Simulation summary

According to r2SCAN+U, monoclinic LaZnNiFeO6 (space group Cm) has an energy of formation of -1.89 eV per atom.

According to r2SCAN, trigonal SrMg5P4 (space group P-3m1) has an energy of formation of -0.96 eV per atom.

According to HSE06, cubic ScSn2TaO6 (space group Fm-3m) (remark: doubtful: it includes the strain energy of another functional's geometry) has an energy of formation of -2.29 eV per atom.

At the HSE06 level, Sc2SnO (space group R-3m) (remark: doubtful: it includes the strain energy of another functional's geometry) shows an energy of formation of -1.72 eV per atom.